LiGaMo2O8 in P-1
functional: r2SCAN+rVV10
formation enthalpy: -2.18 eV/atom

FeGeO₃F in Amm2
functional: r2SCAN+U
bulk modulus K: 166 GPa

CoGa4 in Im-3m, (100) surface, ending in half a plane of Ga over Co
functional: r²SCAN
surface formation energy: 1.15 J m⁻²

RbSrZnF₆ in Imma
functional: r2SCAN with spin–orbit coupling
orbital magnetic moment of zinc with spins along the b axis: 0.009 μ_B
orbital contribution to the Zn magnetic moment with spins oriented along the c axis: 0.011 μ_B